| Compound | Symmetry | Case | Functional | Remark | Result |
|---|---|---|---|---|---|
| Ba2TiSnO6 | Fm-3m | - | HSE06 | - | lowest optical phonon frequency at Γ (imaginary shown as negative) 124.5 cm⁻¹ |
| La₂InGe | Fm-3m | - | PBEsol | - | lowest optical phonon frequency at Γ (imaginary shown as negative) 110.0 cm⁻¹ |
| CdO | Pm-3n | - | PBEsol | - | lowest optical phonon frequency at Γ (imaginary shown as negative) 46.74 cm⁻¹; lattice thermal conductivity at 300 K, averaged over x, y and z 5.167 W m-1 K-1; isotropic average of the lattice thermal conductivity tensor at 300 K in the absence of isotopic disorder 5.251 W m-1 K-1 |
| Zr₂TiAu | P4/mmm | +0.8% biaxial strain parallel to (100) | HSE06 | - | lowest optical phonon frequency at Γ (imaginary shown as negative) 88.04 cm⁻¹ |
| Ta₃Mn | Cmmm | same cell size and shape as W₃Mn | HSE06 | - | lowest optical phonon frequency at Γ (imaginary shown as negative) 81.20 cm⁻¹ |
| W₂SO₅ | P4mm | +1.5% biaxial (110) strain at constant perpendicular cell length | MACE-MPA-0 (machine-learned potential) | doubtful: it relaxed to a cell whose proportions differ from the given one's by over 8% | lowest optical phonon frequency at Γ (imaginary shown as negative) 23.71 cm⁻¹ |
| ThCr2Si2-type SmIr₂Si₂ | - | - | MACE-MPA-0 (machine-learned potential) | - | lowest optical phonon frequency at Γ (imaginary shown as negative) 94.31 cm⁻¹ |
| ZrTi3S7Se | P3m1 | - | r²SCAN+rVV10 | - | lowest optical phonon frequency at Γ (imaginary shown as negative) 22.18 cm⁻¹ |